When BaSnTe2F (P4/nmm) is calculated with r2SCAN+rVV10, the Drude plasma frequency is 2.41 eV, the Fermi velocity v_F (rms) is 4.18 ×10⁵ m/s, the λ × ρ_0 is 40.0 ×10⁻¹⁶ Ω m², the minimum unscreened plasma frequency is 0.17 eV, the maximum plasma energy ħω_p is 2.94 eV and the figure of merit ρλ along the optimal transport axis is 26.7 ×10⁻¹⁶ Ω m². We ran r²SCAN on AgCrZrSe4 (Imma) and found that its net magnetization is 0.00 μ_B/atom. We ran r2SCAN+U on RbYMnWO6 (P21) and found that its d_NN(W–O) is 1.79 Å, its d_NN(Mn–O) is 2.04 Å, its d_NN(Y–O) is 2.23 Å and its d_NN(Rb–O) is 2.77 Å. We ran PBEsol on Sc4Pd3 (R-3m) and found that its atomic volume is 19.2 A^3/atom. We ran r2SCAN+U on Ba2VOF6 (Cc) (remark: without LO-TO splitting) and found that its highest-frequency Γ mode without LO–TO splitting is 993 cm^-1. We ran r2SCAN+SOC on mobile holes (h⁺) in Pb3TiO5 (P21) and found that its Seebeck coefficient at 600 K and a carrier concentration of 1e+18 cm⁻³ is 647 μV/K, its Seebeck coefficient at 600 K and a carrier concentration of 1e+19 cm⁻³ is 449 μV/K, its Seebeck coefficient at 600 K and a carrier concentration of 1e+20 cm⁻³ is 257 μV/K and its Seebeck coefficient at 600 K and a carrier concentration of 1e+21 cm⁻³ is 102 μV/K. When Nb2PtCu (P4/mmm) is calculated with r²SCAN, the formation energy is -0.33 eV/atom. When CsNbBr6 (R-3m) is calculated with PET-MAD-S 1.6 (machine-learned potential), the formation energy is -1.43 eV/atom. We ran r2SCAN+rVV10 on rhombohedral Bi3Se4(0001) grown on hexagonal Mo2GaC(0001) and found that its work of separation per unit area is 1.77 J/m^2, its minimum atom–atom distance between film and substrate is 2.39 Å and its work function of Bi3Se4 minus that of Mo2GaC is -0.29 eV. We ran r2SCAN+rVV10 on CdH2Cl2 (C2/m) and found that its hull distance is 11 meV per atom, its cohesion energy is 2.57 eV/atom and its crystallographic density D_x is 3.00 g cm⁻³. We ran r2SCAN+SOC on alpha-germanium telluride (R3m) (remark: The undoped crystal's own electrons and holes change the coefficient by 10 μV/K or more up to 10¹⁸ per cm³ at 600 K and up to 10¹⁹ at 900 K, and the second set's often at heavier doping and lower temperature too. Those values hang on the gap, and on giving electrons and holes the same relaxation time. r2SCAN usually makes a gap too narrow. HSE06 gives these bands a gap of 0.61 eV) and found that its S (undoped, 300 K) is -68 μV/K, its S (undoped, 600 K) is -2 μV/K and its S (undoped, 900 K) is -12 μV/K. When Ca2GeAs2 (Cmc21) is calculated with r²SCAN, the electron DOS effective mass is 0.96 m0, the CB effective density of states at 300 K is 2.3e+19 cm⁻³, the energy distance from the lowest conduction band to the next is 0.00 eV, the effective hole mass is 0.29 m0, the DOS effective mass m*_DOS (holes) is 0.50 m0 and the valence-band effective DOS at 300 K is 8.9e+18 cm⁻³.